First-principles data

At the r2SCAN level, BaW3N6 (space group P63/mcm) shows a net spin moment of 0.1 Bohr magnetons per atom.
At the r²SCAN+rVV10 level, SrSn2As2 (space group R-3m) shows a net spin moment of 0.0 Bohr magnetons per atom.
At the r2SCAN level, Al$_6$Hg$_3$S$_{11}$ (space group P1, No. 1) shows a net spin moment of 0.0 Bohr magnetons per atom.
According to r2SCAN, KAl(SO4)2 (space group P-3) has a net spin moment of 0.0 Bohr magnetons per atom.